First-principles data

[DFT (r2SCAN)] La2Pt4In3Sn (P-4m2): energy above the ground-state hull = 51 meV atom⁻¹, cohesion energy = 5.00 eV per atom, DOS(E_F) = 0.55 per eV per atom, band-structure Sommerfeld coefficient γ_band = 13.0 mJ/(mol K²), density = 11.01 g/cc, formation energy with SOC = -0.875 eV per atom
[DFT (r2SCAN)] Pt2ScO6 (P-31m): energy above the ground-state hull = 93 meV atom⁻¹, cohesion energy = 5.04 eV per atom, DOS(E_F) = 0.48 per eV per atom, band-structure Sommerfeld coefficient γ_band = 10.17 mJ/(mol K²), density = 8.62 g/cc, formation energy with SOC = -1.459 eV per atom
[r²SCAN+rVV10] La3Rh3Bi4 (I-43d): energy above the ground-state hull = 22 meV atom⁻¹, cohesion energy = 4.85 eV per atom, DOS(E_F) = 0.73 per eV per atom, band-structure Sommerfeld coefficient γ_band = 17.2 mJ/(mol K²), density = 10.13 g/cc, formation energy with SOC = -0.799 eV per atom
[DFT (r2SCAN)] Mg9Ni4In11 (Cmmm): energy above the ground-state hull = 61 meV atom⁻¹, cohesion energy = 2.63 eV per atom, DOS(E_F) = 0.37 per eV per atom, band-structure Sommerfeld coefficient γ_band = 20.9 mJ/(mol K²), density = 6.00 g/cc
[DFT (r2SCAN)] FeIr3 (Cmmm): energy above the ground-state hull = 7 meV atom⁻¹, cohesion energy = 6.62 eV per atom, DOS(E_F) = 0.80 per eV per atom, band-structure Sommerfeld coefficient γ_band = 7.52 mJ/(mol K²), density = 19 g/cc, formation energy with SOC = -0.111 eV per atom [measured: FeIr3 (chengdeite, Pm-3m): density = 19.3 g/cm³ (X-ray density)]
[r²SCAN+rVV10] La2CuTe (Cmcm): energy above the ground-state hull = 87 meV atom⁻¹, cohesion energy = 4.68 eV per atom, DOS(E_F) = 0.63 per eV per atom, band-structure Sommerfeld coefficient γ_band = 5.96 mJ/(mol K²), density = 6.67 g/cc, formation energy with SOC = -0.905 eV per atom
[DFT (r2SCAN)] SrPdAu4 (F-43m): energy above the ground-state hull = 98 meV atom⁻¹, cohesion energy = 3.70 eV per atom, DOS(E_F) = 0.22 per eV per atom, band-structure Sommerfeld coefficient γ_band = 3.06 mJ/(mol K²), density = 13.55 g/cc, formation energy with SOC = -0.440 eV per atom
[DFT (r2SCAN)] Ni4PdSe8 (C2/m): energy above the ground-state hull = 26 meV atom⁻¹, cohesion energy = 3.62 eV per atom, DOS(E_F) = 0.51 per eV per atom, band-structure Sommerfeld coefficient γ_band = 15.5 mJ/(mol K²), density = 6.59 g/cc
[DFT (r2SCAN)] La3Sc2Ge3 (P63/mcm): energy above the ground-state hull = 114 meV atom⁻¹, cohesion energy = 4.72 eV per atom, DOS(E_F) = 0.60 per eV per atom, band-structure Sommerfeld coefficient γ_band = 11.44 mJ/(mol K²), density = 5.71 g/cc
[DFT (r2SCAN)] Mg5In6Bi (Immm): energy above the ground-state hull = 75 meV atom⁻¹, cohesion energy = 2.18 eV per atom, DOS(E_F) = 0.41 per eV per atom, band-structure Sommerfeld coefficient γ_band = 11.8 mJ/(mol K²), density = 5.89 g/cc, formation energy with SOC = -0.080 eV per atom
[DFT (r2SCAN)] Zr3IrGa3Ge2 (P-62m): energy above the ground-state hull = 92 meV atom⁻¹, cohesion energy = 5.17 eV per atom, DOS(E_F) = 0.62 per eV per atom, band-structure Sommerfeld coefficient γ_band = 13.05 mJ/(mol K²), density = 8.74 g/cc, formation energy with SOC = -0.671 eV per atom
[DFT (r2SCAN)] Y4MgGa12 (Im-3m): energy above the ground-state hull = 46 meV atom⁻¹, cohesion energy = 3.61 eV per atom, DOS(E_F) = 0.43 per eV per atom, band-structure Sommerfeld coefficient γ_band = 17.3 mJ/(mol K²), density = 6.12 g/cc
[DFT (r2SCAN)] Au8In2Ge (Immm): energy above the ground-state hull = 59 meV atom⁻¹, cohesion energy = 3.32 eV per atom, DOS(E_F) = 0.33 per eV per atom, band-structure Sommerfeld coefficient γ_band = 8.5 mJ/(mol K²), density = 14.86 g/cc, formation energy with SOC = -0.045 eV per atom
[DFT (r2SCAN)] Ca2CuZn (Amm2): energy above the ground-state hull = 4 meV atom⁻¹, cohesion energy = 2.56 eV per atom, DOS(E_F) = 0.62 per eV per atom, band-structure Sommerfeld coefficient γ_band = 5.84 mJ/(mol K²), density = 3.48 g/cc
[DFT (r2SCAN)] Ti8In (I4/mmm): energy above the ground-state hull = 33 meV atom⁻¹, cohesion energy = 4.48 eV per atom, DOS(E_F) = 0.92 per eV per atom, band-structure Sommerfeld coefficient γ_band = 19.53 mJ/(mol K²), density = 5.17 g/cc
[DFT (r2SCAN)] Ta3PdAl2C (Fd-3m): energy above the ground-state hull = 0.0 meV atom⁻¹, cohesion energy = 6.81 eV per atom, DOS(E_F) = 0.36 per eV per atom, band-structure Sommerfeld coefficient γ_band = 5.95 mJ/(mol K²), density = 11.72 g/cc, formation energy with SOC = -0.706 eV per atom
[DFT (r2SCAN)] Mg5CuAg2 (Pbam): energy above the ground-state hull = 36 meV atom⁻¹, cohesion energy = 2.39 eV per atom, DOS(E_F) = 0.30 per eV per atom, band-structure Sommerfeld coefficient γ_band = 5.60 mJ/(mol K²), density = 4.55 g/cc
[DFT (r2SCAN)] Pd3Cu13 (Amm2): energy above the ground-state hull = 13 meV atom⁻¹, cohesion energy = 4.00 eV per atom, DOS(E_F) = 0.29 per eV per atom, band-structure Sommerfeld coefficient γ_band = 11.0 mJ/(mol K²), density = 9.77 g/cc
[DFT (r2SCAN)] Ba3Zn2Sn7 (Cmmm): energy above the ground-state hull = 95 meV atom⁻¹, cohesion energy = 3.10 eV per atom, DOS(E_F) = 0.36 per eV per atom, band-structure Sommerfeld coefficient γ_band = 10.1 mJ/(mol K²), density = 6.38 g/cc, formation energy with SOC = -0.450 eV per atom
[DFT (r2SCAN)] Ba2PtGa (P21/m): energy above the ground-state hull = 50 meV atom⁻¹, cohesion energy = 3.84 eV per atom, DOS(E_F) = 0.84 per eV per atom, band-structure Sommerfeld coefficient γ_band = 7.88 mJ/(mol K²), density = 6.87 g/cc, formation energy with SOC = -0.670 eV per atom
[DFT (r2SCAN)] SrMg6Ag6 (Immm): energy above the ground-state hull = 51 meV atom⁻¹, cohesion energy = 2.42 eV per atom, DOS(E_F) = 0.42 per eV per atom, band-structure Sommerfeld coefficient γ_band = 13.0 mJ/(mol K²), density = 5.45 g/cc
[DFT (r2SCAN)] Ag2Cu4F9 (C2/c): energy above the ground-state hull = 111 meV atom⁻¹, cohesion energy = 3.47 eV per atom, DOS(E_F) = 0.34 per eV per atom, band-structure Sommerfeld coefficient γ_band = 12.2 mJ/(mol K²), density = 5.42 g/cc
[DFT (r2SCAN)] Co5Ni3Al18 (Cm): energy above the ground-state hull = 7 meV atom⁻¹, cohesion energy = 4.39 eV per atom, DOS(E_F) = 0.19 per eV per atom, band-structure Sommerfeld coefficient γ_band = 11.4 mJ/(mol K²), density = 4.50 g/cc
[DFT (r2SCAN)] Au8In2Al (Immm): energy above the ground-state hull = 18 meV atom⁻¹, cohesion energy = 3.43 eV per atom, DOS(E_F) = 0.27 per eV per atom, band-structure Sommerfeld coefficient γ_band = 7.0 mJ/(mol K²), density = 14.89 g/cc, formation energy with SOC = -0.184 eV per atom